Simulation summary

| formula | symmetry | functional | remark | B/G ratio | longitudinal sound velocity [km s⁻¹] | S-wave velocity V$_{S}$ [km s⁻¹] | average speed of sound [km s⁻¹] | θ$_{Debye}$ [K] | minimum lattice thermal conductivity [W/(m·K)] |
|---|---|---|---|---|---|---|---|---|---|
| rhombohedral Co$_{2}$CrTi$_{3}$(PO$_{4}$)$_{6}$ | R3, No. 146 | r²SCAN+U | - | 2.33 | 8.21 | 4.29 | 4.80 | 623 | 1.8 |
| orthorhombic TiIr$_{2}$Al$_{8}$ | Immm, No. 71 | DFT-r2SCAN | metallic, and in good metals electrons carry most of the heat | 1.58 | 6.40 | 3.75 | 4.16 | 498 | 1.3 |
| triclinic C$_{14}$H$_{12}$O$_{4}$ | P$\bar{1}$, No. 2 | r²SCAN+rVV10 | - | 2.81 | 4.40 | 2.16 | 2.42 | 347 | 1.1 |
| In2Ga7 | P-31m | DFT-r2SCAN | metallic, and in good metals electrons carry most of the heat | 3.90 | 3.29 | 1.44 | 1.62 | 177 | 0.46 |
| tetragonal La$_{2}$RuAu$_{3}$Al$_{4}$ | P$\bar{4}$m2, No. 115 | DFT-r2SCAN | metallic, and in good metals electrons carry most of the heat | 2.17 | 4.46 | 2.38 | 2.66 | 291 | 0.69 |
| CrMoSe4 | P-6m2 | r²SCAN+rVV10 | metallic, and in good metals electrons carry most of the heat | 1.88 | 3.42 | 1.91 | 2.13 | 231 | 0.54 |
| monoclinic Ca$_{2}$Pt$_{3}$O$_{8}$ | C2/m, No. 12 | DFT-r2SCAN | - | 2.95 | 4.96 | 2.40 | 2.69 | 340 | 0.98 |
| monoclinic SrCaCu | C2/m, No. 12 | DFT-r2SCAN | metallic, and in good metals electrons carry most of the heat | 1.93 | 3.39 | 1.88 | 2.09 | 193 | 0.38 |
| rhombohedral AgSb$_{2}$TeS$_{3}$ | R$\bar{3}$m, No. 166 | r²SCAN+rVV10 | metallic, and in good metals electrons carry most of the heat | 4.42 | 3.75 | 1.56 | 1.77 | 178 | 0.44 |
| orthorhombic Bi$_{2}$SnS$_{4}$ | Pnma, No. 62 | r²SCAN+rVV10 | - | 1.67 | 3.22 | 1.86 | 2.06 | 211 | 0.45 |
| Ba2SrCaSe4 | P2/m | r²SCAN+rVV10 | - | 1.65 | 4.16 | 2.41 | 2.68 | 251 | 0.50 |
| Sc3Ti2TaN6 | C2/m | DFT-r2SCAN | metallic, and in good metals electrons carry most of the heat | 1.39 | 8.85 | 5.36 | 5.93 | 806 | 2.3 |
| orthorhombic YFeAl$_{4}$ | Pmma, No. 51 | DFT-r2SCAN | metallic, and in good metals electrons carry most of the heat | 1.35 | 6.72 | 4.10 | 4.53 | 523 | 1.2 |
| Hf8C4ON3 | R-3m | DFT-r2SCAN | metallic, and in good metals electrons carry most of the heat | 1.39 | 6.15 | 3.73 | 4.12 | 534 | 1.4 |
| orthorhombic PbCrO(BO$_{3}$) | Pnma, No. 62 | r²SCAN+U | - | 1.77 | 4.85 | 2.75 | 3.06 | 396 | 1.1 |
| hexagonal Ta$_{2}$Cr$_{3}$Ge | P6$_{3}$/mmc, No. 194 | DFT-r2SCAN | metallic, and in good metals electrons carry most of the heat | 1.80 | 6.03 | 3.41 | 3.79 | 470 | 1.2 |